DFT results

## Ca₃MnI₈ [R3̄m]
r2SCAN+U+rVV10 shifted to the HSE06 gap results
onset of direct absorption at 1 per μm: 4.27 eV
calculated onset above band gap: 0.36 eV
onset of direct absorption at 10 per μm: 4.98 eV
direct absorption at 589 nm: 0.00 per μm
efficiency of an ideal solar cell 0.5 μm thick by direct absorption: 0.0 %

## C₇H₆HgI₂N₂ [P2₁/c]
r2SCAN+rVV10 shifted to the HSE06 gap results
onset of direct absorption at 1 per μm: 3.41 eV
calculated onset above band gap: 0.23 eV
onset of direct absorption at 10 per μm: 3.97 eV
direct absorption at 589 nm: 0.00 per μm
efficiency of an ideal solar cell 0.5 μm thick by direct absorption: 1.5 %

## KTl2PaF8 [I-4m2]
r2SCAN shifted to the HSE06 gap results
onset of direct absorption at 1 per μm: 4.60 eV
calculated onset above band gap: 0.04 eV
onset of direct absorption at 10 per μm: 4.65 eV
direct absorption at 589 nm: 0.00 per μm
efficiency of an ideal solar cell 0.5 μm thick by direct absorption: 0.0 %

## C₅H₁₃ClN₂O₂S [P2₁/m]
r2SCAN+rVV10 shifted to the HSE06 gap results
onset of direct absorption at 1 per μm: 7.00 eV
calculated onset above band gap: 0.12 eV
onset of direct absorption at 10 per μm: 7.70 eV
direct absorption at 589 nm: 0.00 per μm
efficiency of an ideal solar cell 0.5 μm thick by direct absorption: 0.0 %

## NaCuMgS2 [P2/c]
r2SCAN shifted to the HSE06 gap results
onset of direct absorption at 1 per μm: 3.97 eV
calculated onset above band gap: 0.39 eV
onset of direct absorption at 10 per μm: 4.37 eV
direct absorption at 589 nm: 0.00 per μm
efficiency of an ideal solar cell 0.5 μm thick by direct absorption: 0.0 %

## Pb₂PaBr₈ [C2/m]
r2SCAN+rVV10 shifted to the HSE06 gap results
onset of direct absorption at 1 per μm: 4.16 eV
calculated onset above band gap: 1.17 eV
onset of direct absorption at 10 per μm: 5.50 eV
direct absorption at 589 nm: 0.00 per μm
efficiency of an ideal solar cell 0.5 μm thick by direct absorption: 0.5 %

## La5O4F7 [C2]
r2SCAN shifted to the HSE06 gap results
onset of direct absorption at 1 per μm: 6.72 eV
calculated onset above band gap: 0.27 eV
onset of direct absorption at 10 per μm: 6.97 eV
direct absorption at 589 nm: 0.00 per μm
efficiency of an ideal solar cell 0.5 μm thick by direct absorption: 0.0 %

## K₃AuS₂ [R3̄c]
r2SCAN+rVV10 shifted to the HSE06 gap results
onset of direct absorption at 1 per μm: 3.99 eV
calculated onset above band gap: 0.41 eV
onset of direct absorption at 10 per μm: 4.34 eV
direct absorption at 589 nm: 0.00 per μm
efficiency of an ideal solar cell 0.5 μm thick by direct absorption: 0.1 %

## Hg₂(H₄TeO₆)(H₆TeO₆)·2H₂O [P1̄]
r2SCAN+rVV10 shifted to the HSE06 gap results
onset of direct absorption at 1 per μm: 4.33 eV
calculated onset above band gap: 0.05 eV
onset of direct absorption at 10 per μm: 4.53 eV
direct absorption at 589 nm: 0.00 per μm
efficiency of an ideal solar cell 0.5 μm thick by direct absorption: 0.0 %

## Na₂H₂P₂O₇·6H₂O [C2/c]
r2SCAN+rVV10 shifted to the HSE06 gap results
onset of direct absorption at 1 per μm: 7.75 eV
calculated onset above band gap: 0.44 eV
onset of direct absorption at 10 per μm: 8.90 eV
direct absorption at 589 nm: 0.00 per μm
efficiency of an ideal solar cell 0.5 μm thick by direct absorption: 0.0 %

## Bi₂(SO₄)₃ [R3̄c]
r2SCAN shifted to the HSE06 gap with spin–orbit coupling results
onset of direct absorption at 1 per μm: 4.22 eV
calculated onset above band gap: 0.02 eV
onset of direct absorption at 10 per μm: 4.71 eV
direct absorption at 589 nm: 0.00 per μm
efficiency of an ideal solar cell 0.5 μm thick by direct absorption: 0.0 %

## Rb₃Ac₂BiS₆ [C2/m]
r2SCAN+rVV10 shifted to the HSE06 gap results
onset of direct absorption at 1 per μm: 3.93 eV
calculated onset above band gap: 0.17 eV
onset of direct absorption at 10 per μm: 4.08 eV
direct absorption at 589 nm: 0.00 per μm
efficiency of an ideal solar cell 0.5 μm thick by direct absorption: 0.1 %

## RbNaBeCl₄ [P2₁/m]
r2SCAN+rVV10 shifted to the HSE06 gap results
onset of direct absorption at 1 per μm: 6.98 eV
calculated onset above band gap: 0.21 eV
onset of direct absorption at 10 per μm: 7.95 eV
direct absorption at 589 nm: 0.00 per μm
efficiency of an ideal solar cell 0.5 μm thick by direct absorption: 0.0 %

## MgMnGeO4 [Pnma]
r2SCAN+U shifted to the HSE06 gap results
onset of direct absorption at 1 per μm: 3.97 eV
calculated onset above band gap: 0.58 eV
onset of direct absorption at 10 per μm: 5.68 eV
direct absorption at 589 nm: 0.00 per μm
efficiency of an ideal solar cell 0.5 μm thick by direct absorption: 0.5 %

## SrSi7N10 [Pc]
r2SCAN shifted to the HSE06 gap results
onset of direct absorption at 1 per μm: 5.94 eV
calculated onset above band gap: 0.61 eV
onset of direct absorption at 10 per μm: 6.27 eV
direct absorption at 589 nm: 0.00 per μm
efficiency of an ideal solar cell 0.5 μm thick by direct absorption: 0.0 %

## C30H36B2O4 [P-1]
r2SCAN+rVV10 shifted to the HSE06 gap results
onset of direct absorption at 1 per μm: 4.03 eV
calculated onset above band gap: 0.10 eV
onset of direct absorption at 10 per μm: 4.03 eV
direct absorption at 589 nm: 0.00 per μm
efficiency of an ideal solar cell 0.5 μm thick by direct absorption: 0.0 %

## CsNaSr₂Cl₆ [R3]
r2SCAN+rVV10 shifted to the HSE06 gap results
onset of direct absorption at 1 per μm: 6.58 eV
calculated onset above band gap: 0.13 eV
onset of direct absorption at 10 per μm: 7.57 eV
direct absorption at 589 nm: 0.00 per μm
efficiency of an ideal solar cell 0.5 μm thick by direct absorption: 0.0 %

## AgCuHg2F8 [P-1]
r2SCAN shifted to the HSE06 gap results
onset of direct absorption at 1 per μm: 2.94 eV
calculated onset above band gap: 0.27 eV
onset of direct absorption at 10 per μm: 2.94 eV
direct absorption at 589 nm: 0.00 per μm
efficiency of an ideal solar cell 0.5 μm thick by direct absorption: 4.6 %

## CeWO₅ [C2/c]
r2SCAN shifted to the HSE06 gap results
onset of direct absorption at 1 per μm: 3.07 eV
calculated onset above band gap: 0.30 eV
onset of direct absorption at 10 per μm: 3.57 eV
direct absorption at 589 nm: 0.00 per μm
efficiency of an ideal solar cell 0.5 μm thick by direct absorption: 3.5 %

## Na3ErY2S6 [C2/m]
r2SCAN shifted to the HSE06 gap results
remark: 4f levels left out
onset of direct absorption at 1 per μm: 4.11 eV
calculated onset above band gap: 0.85 eV
onset of direct absorption at 10 per μm: 4.16 eV
direct absorption at 589 nm: 0.00 per μm
efficiency of an ideal solar cell 0.5 μm thick by direct absorption: 0.0 %

## C₈H₉NO₃ [P2₁]
r2SCAN+rVV10 shifted to the HSE06 gap results
onset of direct absorption at 1 per μm: 3.40 eV
calculated onset above band gap: 0.00 eV
onset of direct absorption at 10 per μm: 3.62 eV
direct absorption at 589 nm: 0.00 per μm
efficiency of an ideal solar cell 0.5 μm thick by direct absorption: 1.7 %

## C₆H₉Cl₃N₂O₅Sn [P1̄]
r2SCAN+rVV10 shifted to the HSE06 gap results
onset of direct absorption at 1 per μm: 5.15 eV
calculated onset above band gap: 1.07 eV
onset of direct absorption at 10 per μm: 5.87 eV
direct absorption at 589 nm: 0.00 per μm
efficiency of an ideal solar cell 0.5 μm thick by direct absorption: 0.0 %

## Ca₂CdBr₆ [C2/m]
r2SCAN+rVV10 shifted to the HSE06 gap results
onset of direct absorption at 1 per μm: 4.57 eV
calculated onset above band gap: 0.20 eV
onset of direct absorption at 10 per μm: 5.23 eV
direct absorption at 589 nm: 0.00 per μm
efficiency of an ideal solar cell 0.5 μm thick by direct absorption: 0.0 %

## K₃AgO₂ [Ibam]
r2SCAN shifted to the HSE06 gap results
onset of direct absorption at 1 per μm: 3.80 eV
calculated onset above band gap: 0.69 eV
onset of direct absorption at 10 per μm: 4.34 eV
direct absorption at 589 nm: 0.00 per μm
efficiency of an ideal solar cell 0.5 μm thick by direct absorption: 0.7 %

## Rb₃NpGe₂O₈ [C2/m]
r2SCAN shifted to the HSE06 gap results
onset of direct absorption at 1 per μm: 3.29 eV
calculated onset above band gap: 0.06 eV
onset of direct absorption at 10 per μm: 5.23 eV
direct absorption at 589 nm: 0.00 per μm
efficiency of an ideal solar cell 0.5 μm thick by direct absorption: 2.1 %

## Rb₄GeBr₆ [R3̄c]
r2SCAN+rVV10 shifted to the HSE06 gap results
onset of direct absorption at 1 per μm: 4.46 eV
calculated onset above band gap: 0.06 eV
onset of direct absorption at 10 per μm: 4.50 eV
direct absorption at 589 nm: 0.00 per μm
efficiency of an ideal solar cell 0.5 μm thick by direct absorption: 0.0 %

## Cs₂SrMnBr₆ [P3̄m1]
r2SCAN+U+rVV10 shifted to the HSE06 gap results
onset of direct absorption at 1 per μm: 5.19 eV
calculated onset above band gap: 0.58 eV
onset of direct absorption at 10 per μm: 5.63 eV
direct absorption at 589 nm: 0.00 per μm
efficiency of an ideal solar cell 0.5 μm thick by direct absorption: 0.0 %

## CdNi(SO4)2 [P-3m1]
r2SCAN+U shifted to the HSE06 gap results
onset of direct absorption at 1 per μm: 5.49 eV
calculated onset above band gap: 0.33 eV
onset of direct absorption at 10 per μm: 5.76 eV
direct absorption at 589 nm: 0.00 per μm
efficiency of an ideal solar cell 0.5 μm thick by direct absorption: 0.0 %

## GdOAt [P4/nmm]
r2SCAN+rVV10 shifted to the HSE06 gap results
onset of direct absorption at 1 per μm: 3.89 eV
calculated onset above band gap: 0.23 eV
onset of direct absorption at 10 per μm: 4.31 eV
direct absorption at 589 nm: 0.00 per μm
efficiency of an ideal solar cell 0.5 μm thick by direct absorption: 0.1 %

## NaPb₂SbBr₈ [P2/m]
r2SCAN+rVV10 shifted to the HSE06 gap results
onset of direct absorption at 1 per μm: 3.03 eV
calculated onset above band gap: 0.36 eV
onset of direct absorption at 10 per μm: 3.12 eV
direct absorption at 589 nm: 0.00 per μm
efficiency of an ideal solar cell 0.5 μm thick by direct absorption: 3.6 %

## Rb₃CmV₂O₈ [P3̄m1]
r2SCAN shifted to the HSE06 gap results
onset of direct absorption at 1 per μm: 4.82 eV
calculated onset above band gap: 0.22 eV
onset of direct absorption at 10 per μm: 4.99 eV
direct absorption at 589 nm: 0.00 per μm
efficiency of an ideal solar cell 0.5 μm thick by direct absorption: 0.0 %